Computed values

According to DFT (r2SCAN), Ta2Nb4C3S3 (C2/c) has a PDOS(EF) of tantalum 5d orbitals per eV per atom of Ta of 0.61, a PDOS(EF) of niobium 4d orbitals per eV per atom of Nb of 0.76, a PDOS(EF) of carbon 2p orbitals per eV per atom of C of 0.081 and a PDOS(EF) of sulfur 3p orbitals per eV per atom of S of 0.11.
At the DFT (r2SCAN) level, Sc6CuGa5 (Cmmm) shows a PDOS(EF) of scandium 3d orbitals per eV per atom of Sc of 0.82, a PDOS(EF) of copper 3d orbitals per eV per atom of Cu of 0.17, a PDOS(EF) of gallium 4s orbitals per eV per atom of Ga of 0.022 and a PDOS(EF) of gallium 4p orbitals per eV per atom of Ga of 0.16.
At the DFT (r2SCAN) level, La2Ni3PtAs4 (P-4m2) shows a PDOS(EF) of lanthanum 5d orbitals per eV per atom of La of 0.30, a PDOS(EF) of lanthanum 4f orbitals per eV per atom of La of 0.079, a PDOS(EF) of nickel 3d orbitals per eV per atom of Ni of 0.51, a PDOS(EF) of platinum 5d orbitals per eV per atom of Pt of 0.37, a PDOS(EF) of arsenic 4s orbitals per eV per atom of As of 0.024 and a PDOS(EF) of arsenic 4p orbitals per eV per atom of As of 0.26.
At the r²SCAN+U+rVV10 level, K2CrI4 (I4/mmm) shows a PDOS(EF) of chromium 3d orbitals per eV per atom of Cr of 0.41 and a PDOS(EF) of iodine 5p orbitals per eV per atom of I of 0.064.
According to DFT (r2SCAN), Y2VCo16 (R3m) has a PDOS(EF) of yttrium 4d orbitals per eV per atom of Y of 0.57, a PDOS(EF) of vanadium 3d orbitals per eV per atom of V of 1.20 and a PDOS(EF) of cobalt 3d orbitals per eV per atom of Co of 0.82.
According to r²SCAN+rVV10, Sr2CoN (P4/mmm) has a PDOS(EF) of strontium 4d orbitals per eV per atom of Sr of 0.57, a PDOS(EF) of cobalt 3d orbitals per eV per atom of Co of 0.61 and a PDOS(EF) of nitrogen 2p orbitals per eV per atom of N of 0.086.
According to DFT (r2SCAN), Y2Ni3PtAs4 (P-4m2) has a PDOS(EF) of yttrium 4d orbitals per eV per atom of Y of 0.37, a PDOS(EF) of nickel 3d orbitals per eV per atom of Ni of 0.51, a PDOS(EF) of platinum 5d orbitals per eV per atom of Pt of 0.34, a PDOS(EF) of arsenic 4s orbitals per eV per atom of As of 0.035 and a PDOS(EF) of arsenic 4p orbitals per eV per atom of As of 0.26.
According to DFT (r2SCAN), Mn3Pd12Ge (P4/mmm) has a PDOS(EF) of manganese 3d orbitals per eV per atom of Mn of 0.21, a PDOS(EF) of palladium 4d orbitals per eV per atom of Pd of 0.79, a PDOS(EF) of germanium 4s orbitals per eV per atom of Ge of 0.12 and a PDOS(EF) of germanium 4p orbitals per eV per atom of Ge of 0.24.
At the DFT (r2SCAN) level, HfRh7As2 (I4/mmm) shows a PDOS(EF) of hafnium 5d orbitals per eV per atom of Hf of 0.31, a PDOS(EF) of rhodium 4d orbitals per eV per atom of Rh of 0.75, a PDOS(EF) of arsenic 4s orbitals per eV per atom of As of 0.041 and a PDOS(EF) of arsenic 4p orbitals per eV per atom of As of 0.13.
According to DFT (r2SCAN), PtInGa2 (Cmcm) has a PDOS(EF) of platinum 5d orbitals per eV per atom of Pt of 0.14, a PDOS(EF) of indium 5s orbitals per eV per atom of In of 0.078, a PDOS(EF) of indium 5p orbitals per eV per atom of In of 0.14, a PDOS(EF) of gallium 4s orbitals per eV per atom of Ga of 0.045 and a PDOS(EF) of gallium 4p orbitals per eV per atom of Ga of 0.24.
According to DFT (r2SCAN), IrPd7Pt4 (P-3m1) has a PDOS(EF) of iridium 5d orbitals per eV per atom of Ir of 1.58, a PDOS(EF) of palladium 4d orbitals per eV per atom of Pd of 1.46 and a PDOS(EF) of platinum 5d orbitals per eV per atom of Pt of 1.44.
At the DFT (r2SCAN) level, Sc5Ru4Cu (P4/mmm) shows a PDOS(EF) of scandium 3d orbitals per eV per atom of Sc of 0.45, a PDOS(EF) of ruthenium 4d orbitals per eV per atom of Ru of 0.35 and a PDOS(EF) of copper 3d orbitals per eV per atom of Cu of 0.055.
According to DFT (r2SCAN), Ta6NbPd (Cmmm) has a PDOS(EF) of tantalum 5d orbitals per eV per atom of Ta of 0.74, a PDOS(EF) of niobium 4d orbitals per eV per atom of Nb of 0.91 and a PDOS(EF) of palladium 4d orbitals per eV per atom of Pd of 0.27.
According to DFT (r2SCAN), Ta5Nb4Pd2 (C2/m) has a PDOS(EF) of tantalum 5d orbitals per eV per atom of Ta of 0.67, a PDOS(EF) of niobium 4d orbitals per eV per atom of Nb of 0.75 and a PDOS(EF) of palladium 4d orbitals per eV per atom of Pd of 0.26.
According to r²SCAN+rVV10, BaCaNi (P21/m) has a PDOS(EF) of barium 5d orbitals per eV per atom of Ba of 0.60, a PDOS(EF) of calcium 3d orbitals per eV per atom of Ca of 0.21 and a PDOS(EF) of nickel 3d orbitals per eV per atom of Ni of 0.51.
At the DFT (r2SCAN) level, YAu3 (Pm-3n) shows a PDOS(EF) of yttrium 4d orbitals per eV per atom of Y of 0.090 and a PDOS(EF) of gold 5d orbitals per eV per atom of Au of 0.023.